First-principles data

Compound  Symmetry  Case  Theory  Calculated smallest direct gap [eV]
monoclinic Mo3WSe4Te4  Cm, No. 8  2D form, 1 layer  rVV10  1.221
triclinic NbTa3O10  P1, No. 1  -3% uniaxial strain along [100]  DD-RSH-CAM  5.281
orthorhombic C6H13ClN2  Cmc2_1, No. 36  at 3 GPa  HSE06+D3(BJ)  6.321
K2HfF4BrCl  Cm  at 3 GPa  rev-vdW-DF2  5.120